Compound	Symmetry	Method	Remark	Result
As2 Co1 Mn1 Sr1	No. 22	HSE06 hybrid DFT	doubtful	unit cell volume 435.8 Å³; number of atoms in the cell 20
TiYTa2O8	C2	MACE-MPA-0 (machine-learned potential)	-	unit cell volume (24 atoms) 287.5 Å³
Cd1 Li2 Mg1 N2	No. 160	DFT (PBEsol)	-	volume of the conventional unit cell (hexagonal axes) 203.5 Å³; number of formula units Z 3; volume per atom 11.30 Å³
Bi2 O1 Sr4	No. 107	r2SCAN meta-GGA	-	volume of the conventional unit cell (Z = 2) 445.9 Å³
Ga4 In1 N2 P2 Sb1	No. 8	r2SCAN meta-GGA	-	volume of the conventional unit cell 372.1 Å³; number of atoms in the cell 20; volume per atom 18.60 Å³
Co3 Cs1 K2 Se6	No. 12	r2SCAN meta-GGA	-	cell volume 532.4 Å³; number of formula units Z 2
Hf1 O6 Rh1 Sr2	No. 12	r2SCAN meta-GGA	-	cell volume 256.4 Å³; number of formula units Z 2; volume per atom 12.82 Å³
Ca2Hf5O12	P-1	r2SCAN meta-GGA	-	unit cell volume (19 atoms) 236.9 Å³
Ge1 La4 Rh1	No. 11	r2SCAN meta-GGA	-	unit cell volume (12 atoms) 368.8 Å³; volume per atom 30.73 Å³
K1 Se8 Zr6	No. 147	r2SCAN meta-GGA	-	cell volume V (15 atoms) 354.0 Å³
Cu4Al4TeS7	Pm	SCAN	-	unit cell volume 307.5 Å³; number of atoms in the cell 16; volume per atom 19.22 Å³
B4 Hf1 Ta1	No. 71	optB86b-vdW	-	unit cell volume 114.0 Å³; number of atoms in the cell 12; volume per atom 9.498 Å³
O4 Si3	No. 55	MS-PBEl	-	volume of the unit cell 142.7 Å³; number of formula units Z 2; volume per atom 10.20 Å³
Al1 Ir2 Si1	No. 225	SevenNet-l3i5 (machine-learned potential)	-	conventional cell volume 218.8 Å³; number of atoms in the cell 16; volume per atom 13.67 Å³
LiMg2Pt	Fm-3m	DFT (PBEsol)	-	unit cell volume 258.1 Å³; number of formula units Z 4
Re1 S2 Te2 Ti1	No. 156	r2SCAN+D3(BJ)	-	unit cell volume 133.6 Å³; number of formula units Z 1